{"formula": "GaFeLa₂O₆", "sg": "P4/mmm, No. 123", "xc": "GGA-PBE", "remark": "doubtful; another spin order may be lower", "magnetic moment [μB/formula unit]": 2.46}
{"formula": "Li₂GeC₃I₄", "sg": "P-3m1, No. 164", "xc": "r²SCAN+rVV10", "total magnetic moment [μB per formula unit]": 0.00}
{"formula": "Rb₂Si₄O₉", "sg": "P-1, No. 2", "xc": "r²SCAN0", "total magnetic moment per formula unit [μB]": 0.00}
{"formula": "CoPb₂SbO₆", "sg": "Fm-3m, No. 225", "xc": "rSCAN", "remark": "doubtful: the cells may be in different spin or electronic states, so their differences needn't come from the stated change; another spin order may be lower", "net magnetic moment [μB per formula unit]": 4.00}
{"formula": "BeCu₂SiTe₄", "sg": "I-42m, No. 121", "xc": "r²SCAN+rVV10", "total spin moment [μB/formula unit]": 0.00}
{"formula": "Bi₄HgCaBa₄", "sg": "I222, No. 23", "xc": "GGA-PBEsol", "magnetic moment per formula unit [μB]": 0.00}
{"formula": "VTiO₄", "sg": "Cmmm, No. 65", "xc": "WC", "total magnetic moment [μB per formula unit]": 1.00}
{"formula": "Bi₄Po₃", "sg": "R-3m, No. 166", "xc": "optB86b-vdW", "magnetic moment [μB/formula unit]": 0.00}
{"formula": "D03 GaFe₃", "sg": "Fm-3m, No. 225", "xc": "GGA-PBEsol", "net moment [μB/formula unit]": 5.9}
{"formula": "CdZr₆Mg", "sg": "P4/mmm, No. 123", "xc": "r²SCAN+rVV10", "net moment [μB/formula unit]": 0.00}
{"formula": "Al₄NiCo₂Ru", "sg": "P4/mmm, No. 123", "xc": "HSE", "remark": "another spin order may be lower", "total spin moment [μB per formula unit]": 1.65}
{"formula": "BiBaRb", "sg": "P-62m, No. 189", "xc": "r²SCAN+rVV10", "magnetic moment per formula unit [μB]": 0.00}
{"formula": "Fe₂SbF₉", "sg": "C2, No. 5", "xc": "GGA-PBE", "magnetic moment [μB per formula unit]": 0.00}
{"formula": "In₃NiO₆", "sg": "P2₁/c, No. 14", "xc": "r²SCAN+U", "total magnetic moment [μB per formula unit]": 0.00}
{"formula": "alpha-TiCl3", "sg": "R-3", "xc": "TPSS", "M_tot per f.u. [μ_B]": 1.0}
{"formula": "Fe2Co3Pt", "sg": "P-3m1", "xc": "GGA-PBEsol", "remark": "another spin order may be lower", "magnetic moment [μB per formula unit]": 10.52}
{"formula": "Ag23PbZnO4(PO4)7", "sg": "P1", "xc": "r²SCANh", "net magnetic moment [μB/formula unit]": 0.00}
{"formula": "Pt₂Pu₂Ge", "sg": "P4/mbm, No. 127", "xc": "GGA-PBEsol", "remark": "not the ground state", "total magnetic moment per formula unit [μB]": 10.10}
{"formula": "TlSbO₃", "sg": "Fd-3m, No. 227", "xc": "r²SCAN+rVV10", "total magnetic moment [μB per formula unit]": 0.00}
{"formula": "Y₃NTe₃", "sg": "P2₁/c, No. 14", "xc": "r²SCANh", "magnetic moment [μB/formula unit]": 0.00}
{"formula": "Al₂BaS₄", "sg": "I422, No. 97", "xc": "r²SCAN+rVV10", "total magnetic moment [μB per formula unit]": 0.00}
{"formula": "SbB₂O₄F", "sg": "Pmn2₁, No. 31", "xc": "r²SCANh", "net moment per formula unit [μB]": 0.00}
{"formula": "Cu₉Rb₂S₆", "sg": "Pmm2, No. 25", "xc": "r²SCAN", "total magnetization [μB per formula unit]": 0.00}
{"formula": "CuGeAsS", "sg": "R3m, No. 160", "xc": "HSE06+D3", "net magnetic moment [μB/formula unit]": 0.00}